1. Al₇As₅Sb₂ (space group R3m, No. 160): DFT-PBEsol electron effective mass 0.33 m_0
2. Rb₃AgMg₂Cl₈ (space group P3̄m1, No. 164): r²SCAN+rVV10 atomic volume 29 Å^3/atom